Computed values

1. wurtzite InSb, under 1 GPa: WC ΔH relative to the NaCl-type structure -15.19 meV/atom
2. Au1 In1 Ni4 (#65): PBEsol (remark: without LO-TO splitting) highest Γ-point phonon frequency 242 cm^-1
3. As2 Cs2 F10 O1 (#11): r²SCAN principal component of the electric field gradient at the cesium site 2.60 ×10²¹ V/m², asymmetry parameter of the electric field gradient at Cs 0.66, Cs quadrupolar coupling constant CQ (absolute value) 0.216 MHz, highest Cs NQR frequency 0.044 MHz, principal component of the electric field gradient at the oxygen site 16.0 ×10²¹ V/m², asymmetry parameter of the electric field gradient at O 0.60
4. F1 Mo1 Se2 (#166): r²SCAN V/N 19.0 Å³/atom